DFT results

GeSi4C5 (I-4m2) (+2.4% [110] uniaxial strain) was studied in GFN1-xTB (tight binding), where its average electron effective mass equals 0.42 m0. cubic BAs (F-43m) was studied in PBE, where its average electron effective mass equals 0.30 m0. vacancy-ordered double perovskite rubidium hexachlorozirconate (fixed Rb2TiCl6 cell) was studied in PBE (remark: doubtful), where its average electron effective mass equals 1.64 m0. tin zinc sulfide (SnZnS2) (P-4m2) was studied in RPBE, where its average electron effective mass equals 0.37 m0. BaCO3 (R3m) (+3% uniaxial strain along [0001]) was studied in r²SCAN (remark: doubtful), where its average electron effective mass equals 0.92 m0. zinc-blende SiGe (F-43m) (under an applied pressure of 1 GPa) was studied in mBJ, where its average electron effective mass equals 0.29 m0. alpha-copper gallium oxide (+2.4% [0001] uniaxial strain) was studied in PBEsol, where its average electron effective mass equals 0.44 m0. Within optB88-vdW, yttrium indium nitride (Y2InN3) (P-3m1) is found to have an average electron effective mass of 0.42 m0. KF (Fm-3m) was studied in PBE, where its average electron effective mass equals 0.55 m0. wurtzite tin carbide (P63mc) (under biaxial strain of +0.75% in the (0001) plane) was studied in optB88-vdW, where its average electron effective mass equals 0.05 m0. marcasite-type OsP2 (Pnnm) was studied in GLLB-SC, where its average electron effective mass equals 0.64 m0. Ga2AlP3 (P3m1) was studied in r²SCAN, where its average electron effective mass equals 0.37 m0.